{"formula": "Cu2GaBS4", "sg": "I-42m, tetragonal", "xc": "HSE06", "cell volume V (16 atoms) [Å³]": 262.9}
{"formula": "pyrite-type CdS2", "xc": "MACE-MPA-0+D3(BJ) (machine-learned potential)", "cell volume V [Å³]": 251.6, "number of formula units Z": 4}